Calculated properties

At the r²SCAN level, Se$_{7}$Si$_{2}$Y$_{2}$ [C2/m, #12] shows a unit cell volume (22 atoms) of 624.7 Å³.

According to PET-MAD-S 1.6 (machine-learned potential), GaP$_{2}$Sb [Ima2, #46] has a unit-cell volume of 720.5 Å³ and a number of atoms in the cell of 32.

According to MACE-MPA-0 (machine-learned potential), Al$_{2}$Ga$_{2}$S$_{3}$Se$_{2}$Te [P1, #1] has a unit cell volume of 258.0 Å³ and a number of atoms in the cell of 10.

At the GGA-PBEsol level, Ga$_{2}$NbO$_{8}$Ta [P2, #3] shows a cell volume of 127.4 Å³ and a number of formula units Z of 1.

At the r²SCAN level, AlB$_{2}$GaO$_{6}$ [R-3, #148] shows a volume of the conventional unit cell (hexagonal axes, 30 atoms) of 246.9 Å³.

According to GGA-PBEsol, CsGdS2 [R-3m] has a unit-cell volume (hexagonal axes) of 342.9 Å³ and a number of atoms in the cell of 12.

According to MEAM (force field), MnCo3 [P4/mmm] has a unit cell volume of 89.68 Å³ and a number of atoms in the cell of 8.

At the LDA level, Ni3Ga [Fm-3m] shows a cell volume V of 172.0 Å³ and a number of atoms in the cell of 16.

According to GGA-PBEsol, In$_{2}$PdZr [Cmcm, #63] has a volume of the conventional unit cell of 316.9 Å³ and a number of atoms in the cell of 16.

According to r²SCAN, Pb$_{3}$S$_{2}$Se$_{4}$Sn$_{3}$ [C2, #5] (remark: doubtful: the cells may differ in a second way, such as a distortion that only some of them made, so their differences needn't come from the stated change) has a unit-cell volume (Z = 2) of 666.9 Å³.

According to GGA-PBE, GeO$_{5}$W [I4mm, #107] has a unit cell volume of 230.0 Å³ and a number of atoms in the cell of 14.

According to PET-OMat-S (machine-learned potential), WO3 [P-421m] (remark: doubtful) has a conventional cell volume (16 atoms) of 229.7 Å³.

According to GGA-PBEsol, CaGa2 [Fd-3m] has a unit cell volume (Z = 8) of 479.0 Å³ and a volume per atom of 19.96 Å³.

According to r2SCAN+rVV10, AuClF$_{3}$P [Pnma, #62] has a volume of the unit cell (24 atoms) of 430.3 Å³ and a volume per atom of 17.93 Å³.

At the GGA-PBEsol level, Fe3S4 [P63/m] shows a unit cell volume (14 atoms) of 206.7 Å³.

At the PET-OMat-S (machine-learned potential) level, Ag$_{4}$Ba$_{3}$Sn$_{2}$ [C2/m, #12] shows a volume of the unit cell of 585.3 Å³, a number of atoms in the cell of 18 and a volume per atom of 32.52 Å³.